| Crystal | Symmetry | Theory | Result |
|---|---|---|---|
| CsAgPb$_2$Cl$_7$ | I-4m2, no. 119 | r²SCAN+rVV10 | V$_{zz}$ at the Pb nucleus 3.92 ×10²¹ V/m²; Pb quadrupolar asymmetry parameter η$_Q$ 0.90 |
| TiTaW$_{14}$ | Cmmm, no. 65 | DFT (r2SCAN) | V$_{zz}$ at the Ti nucleus 0.78 ×10²¹ V/m²; Ti quadrupolar asymmetry parameter η$_Q$ 0.30; absolute value of the nuclear quadrupole coupling constant of titanium 4.66 MHz; position of the highest-frequency peak in the titanium NQR spectrum 0.989 MHz; V$_{zz}$ at the Ta nucleus -2.98 ×10²¹ V/m²; Ta quadrupolar asymmetry parameter η$_Q$ 0.85 |